Calculated properties

ZrRuC in P-62m
functional: r2SCAN
energy above the ground-state hull: 331 meV atom⁻¹
E_coh: 6.87 eV/atom
DOS at E_F: 0.45 per eV per atom
band value of the electronic specific heat coefficient: 3.21 mJ/(mol K²)
theoretical density: 8.95 g cm⁻³

Ce2Mo2C3 in C2/m
functional: r2SCAN
energy above the ground-state hull: 0.0 meV atom⁻¹
E_coh: 6.37 eV/atom
DOS at E_F: 0.66 per eV per atom
band value of the electronic specific heat coefficient: 10.85 mJ/(mol K²)
theoretical density: 7.94 g cm⁻³

BaMg2Si2O7 in C2/c
functional: r²SCAN, quasi-harmonic to first order, at constant pressure, with the electrons' part, if any
heat capacity at constant pressure at 300 K (r2SCAN): 208 J/(mol K)

LaRh3BP in Cmcm
functional: r2SCAN
energy above the ground-state hull: 79 meV atom⁻¹
E_coh: 5.86 eV/atom
DOS at E_F: 0.32 per eV per atom
band value of the electronic specific heat coefficient: 4.50 mJ/(mol K²)
theoretical density: 8.30 g cm⁻³

Ti6FeS2 in P-62m
functional: r2SCAN
energy above the ground-state hull: 83 meV atom⁻¹
E_coh: 5.08 eV/atom
DOS at E_F: 0.68 per eV per atom
band value of the electronic specific heat coefficient: 14.40 mJ/(mol K²)
theoretical density: 5.21 g cm⁻³

Zr4ZnGaN2 in P-6m2
functional: r2SCAN
energy above the ground-state hull: 96 meV atom⁻¹
E_coh: 5.75 eV/atom
DOS at E_F: 0.35 per eV per atom
band value of the electronic specific heat coefficient: 6.48 mJ/(mol K²)
theoretical density: 6.77 g cm⁻³

ErFe2Si2 in I4/mmm
functional: r2SCAN
energy above the ground-state hull: 0.0 meV atom⁻¹
DOS at E_F: 0.28 per eV per atom
band value of the electronic specific heat coefficient: 3.30 mJ/(mol K²)
theoretical density: 7.28 g cm⁻³
net magnetic moment excluding 4f moments: 4.98 μB per formula unit

CoReAs2 in P63/mmc
functional: PBEsol+DMFT
γ: 6.052 mJ/(mol K²)